{"formula": "ZrNb2ReS8", "sg": "P3m1", "xc": "rev-vdW-DF2", "cell volume [Å³]": 234.8, "number of atoms in the cell": 12}